[r2SCAN] HoFe₂Ge₂ (I4/mmm): density = 8.49 g/cm³, energy above competing phases = -32 meV/atom, states at Fermi level = 0.31 per eV per atom
[r2SCAN] RbGe (I4₁/acd): energy above hull = 10 meV/atom, cohesive energy = 2.58 eV/atom, density = 3.77 g/cm³; vs measured: RbGe (cubic, P-43n): density = 3.63 g/cm³
[PBEsol] Ga₄N₂PAs (I4̄): lowest optical phonon at the zone centre (negative if imaginary) = 111.2 cm⁻¹, mean lattice thermal conductivity at 300 K = 37.53 W/(m K), lattice thermal conductivity across the c axis at 300 K = 38.80 W/(m K), lattice thermal conductivity along the c axis at 300 K = 35.01 W/(m K), mean lattice thermal conductivity at 300 K with a single isotope of each element = 38.79 W/(m K)
[LDA] Sn₅Si₇ (Cm) (remark: doubtful: it includes the strain energy of another functional's geometry): formation energy = 0.23 eV/atom
[r²SCAN + SOC] CaCuO(AsO4) (P212121): valence spin splitting = 3 meV, conduction spin splitting = 0.00 meV
[r²SCAN + SOC] trigonal Te (P3121) (remark: The undoped crystal's own electrons and holes change the coefficient by 10 μV/K or more up to 10¹⁸ per cm³ at 300 K, up to 10¹⁹ at 600 K and up to 10²⁰ at 900 K, and the second set's often at heavier doping and lower temperature too. Those values hang on the gap, and on giving electrons and holes the same relaxation time. r2SCAN usually makes a gap too narrow. HSE06 gives these bands a gap of 0.37 eV): undoped Seebeck coefficient with scattering by density of states (300 K) = -165 μV/K, undoped Seebeck coefficient with scattering by density of states (600 K) = -97 μV/K, undoped Seebeck coefficient with scattering by density of states (900 K) = -40 μV/K
[r2SCAN] Na2Al2Se3 (C2/m): field gradient Vzz (Al) = -3.59 ×10²¹ V/m², field gradient's asymmetry (Al) = 0.03, quadrupole coupling size (Al) = 12.7 MHz, highest NQR line (Al) = 3.82 MHz
[HSE06] TbSeI (Pmmn) (remark: 4f levels left out): calculated least direct gap = 3.00 eV, calculated band gap with spin-orbit coupling = 2.79 eV, calculated least direct gap with spin-orbit coupling = 2.79 eV
[r2SCAN] Cs2LiFe(CN)6 (Fm-3m): mean Bader charge (Cs) = 0.92 e, mean Bader charge (Li) = 0.92 e, mean Bader charge (Fe) = 1.21 e, mean Bader charge (C) = 0.79 e, mean Bader charge (N) = -1.45 e
[r²SCAN+rVV10] SnH₂I₂ (C2/m): field gradient Vzz (Sn) = -9.82 ×10²¹ V/m², field gradient's asymmetry (Sn) = 0.48, field gradient Vzz (I) = -36.0 ×10²¹ V/m², field gradient's asymmetry (I) = 0.92, quadrupole coupling size (I) = 598 MHz, highest NQR line (I) = 160 MHz
[r²SCAN + SOC] RbNbBr₃Cl₃ (R3m): valence split off energy = 0.21 eV, valence spin splitting = 0.00 meV, conduction spin splitting = 0.00 meV
[r2SCAN] LiIrPt2 (Cmmm): nearest neighbours (Ir–Ir) = 2.70 Å, nearest neighbours (Li–Li) = 2.70 Å, nearest neighbours (Pt–Pt) = 2.70 Å
[HSE06] Li₂AgPuCl₈ (P1̄): calculated least direct gap = 1.58 eV
[r2SCAN] Sc₅Ni₂Al₄ (Pbam): mean Bader charge (Sc) = 1.40 e, mean Bader charge (Ni) = -1.85 e, mean Bader charge (Al) = -0.83 e
[MACE-MPA-0 (machine-learned potential)] Sr₂Au₂PAs (P6̄m2): shear modulus (Hill average) = 31.79 GPa, Young's modulus (Hill average) = 80.25 GPa, elastic constant C11 = 119.4 GPa, elastic constant C12 = 45.80 GPa, elastic constant C13 = 29.77 GPa, elastic constant C33 = 74.93 GPa
[r²SCAN + SOC] Rb₂PbCr₂O₈ (R3̄m), p-type carriers (remark: The holes are so heavy that they may hop rather than move in bands, which the calculation assumes): highest power factor over relaxation time (300 K) = 13 ×10¹⁰ W/(m K² s), highest power factor over relaxation time (600 K) = 15 ×10¹⁰ W/(m K² s), highest power factor over relaxation time (900 K) = 15 ×10¹⁰ W/(m K² s)